DFT results

r2SCAN gives Zn<sub>8</sub>CaSr<sub>3</sub> [R3m, #160] a per-atom electron population of the occupied Zn(3d) states of 10 and a centre of gravity of the occupied Zn 3d states with respect to the Fermi energy of -7.22 eV. r2SCAN predicts that Ga<sub>9</sub>Fe<sub>4</sub>Sc<sub>11</sub> [Cmmm, #65] has a per-atom electron population of the occupied Ga(4p) states of 2.5 and a centre of gravity of the occupied Ga 4p states with respect to the Fermi energy of -2.40 eV. r2SCAN gives Hf2Zr3Zn3 [Immm] a per-atom electron population of the occupied Hf(5d) states of 3.2, a centre of gravity of the occupied Hf 5d states with respect to the Fermi energy of -1.86 eV, a per-atom electron population of the occupied Zr(4d) states of 3.4, a centre of gravity of the occupied Zr 4d states with respect to the Fermi energy of -1.70 eV, a per-atom electron population of the occupied Zn(3d) states of 9.9 and a centre of gravity of the occupied Zn 3d states with respect to the Fermi energy of -7.37 eV. r2SCAN gives TaNi15Sb4 [P4/mmm] a per-atom electron population of the occupied Sb(5p) states of 3.6 and a centre of gravity of the occupied Sb 5p states with respect to the Fermi energy of -5.43 eV. r2SCAN predicts that ZnAu<sub>2</sub>Ba<sub>3</sub> [P4/mmm, #123] has a per-atom electron population of the occupied Ba(5p) states of 6.0, a centre of gravity of the occupied Ba 5p states with respect to the Fermi energy of -14.25 eV, a per-atom electron population of the occupied Au(5d) states of 9.9, a centre of gravity of the occupied Au 5d states with respect to the Fermi energy of -4.53 eV, a per-atom electron population of the occupied Zn(3d) states of 10 and a centre of gravity of the occupied Zn 3d states with respect to the Fermi energy of -7.21 eV. r2SCAN predicts that FrGdO2 [P63/mmc] has a per-atom electron population of the occupied Gd(5d) states of 1.2, an occupied Gd 5d band center relative to the valence band maximum of -1.75 eV, a per-atom electron population of the occupied Gd(4f) states of 7.1, an occupied Gd 4f band center relative to the valence band maximum of -2.35 eV, a per-atom electron population of the occupied O(2p) states of 5.0 and an occupied O 2p band center relative to the valence band maximum of -1.25 eV. r2SCAN predicts that PbFr<sub>2</sub>F<sub>6</sub> [P-3m1, #164] has a per-atom electron population of the occupied Pb(6s) states of 0.8, an occupied Pb 6s band center relative to the valence band maximum of -5.46 eV, a per-atom electron population of the occupied Pb(6p) states of 0.7, an occupied Pb 6p band center relative to the valence band maximum of -2.26 eV, a per-atom electron population of the occupied F(2p) states of 5.6 and an occupied F 2p band center relative to the valence band maximum of -0.74 eV. r2SCAN gives Nb<sub>5</sub>Si<sub>2</sub>Sb [I4/mcm, #140] a per-atom electron population of the occupied Nb(4d) states of 4.4, a centre of gravity of the occupied Nb 4d states with respect to the Fermi energy of -2.68 eV, a per-atom electron population of the occupied Si(3p) states of 2.8, a centre of gravity of the occupied Si 3p states with respect to the Fermi energy of -4.10 eV, a per-atom electron population of the occupied Sb(5s) states of 1.3 and a centre of gravity of the occupied Sb 5s states with respect to the Fermi energy of -11.10 eV. r2SCAN+rVV10 gives ZnRb<sub>2</sub>P<sub>2</sub>Se<sub>6</sub> [P-1, #2] a per-atom electron population of the occupied Rb(4p) states of 6.0, an occupied Rb 4p band center relative to the valence band maximum of -10.43 eV, a per-atom electron population of the occupied Zn(3d) states of 10, an occupied Zn 3d band center relative to the valence band maximum of -6.48 eV, a per-atom electron population of the occupied P(3p) states of 3.0 and a per-atom electron population of the occupied Se(4p) states of 4.7. r2SCAN gives In<sub>2</sub>Ba<sub>2</sub>O<sub>5</sub> [Pmm2, #25] a per-atom electron population of the occupied Ba(5p) states of 5.9, an occupied Ba 5p band center relative to the valence band maximum of -11.18 eV, a per-atom electron population of the occupied In(5s) states of 0.6, an occupied In 5s band center relative to the valence band maximum of -5.29 eV, a per-atom electron population of the occupied In(5p) states of 0.8 and an occupied In 5p band center relative to the valence band maximum of -3.12 eV. r2SCAN gives Mo<sub>2</sub>V [C2/m, #12] a per-atom electron population of the occupied V(3d) states of 3.8, a centre of gravity of the occupied V 3d states with respect to the Fermi energy of -1.74 eV, a per-atom electron population of the occupied Mo(4d) states of 5.3 and a centre of gravity of the occupied Mo 4d states with respect to the Fermi energy of -2.53 eV. r2SCAN+rVV10 gives Ag3Br5 [P-1] a per-atom electron population of the occupied Ag(4d) states of 9.9, an occupied Ag 4d band center relative to the valence band maximum of -2.62 eV, a per-atom electron population of the occupied Br(4p) states of 5.3 and an occupied Br 4p band center relative to the valence band maximum of -2.79 eV.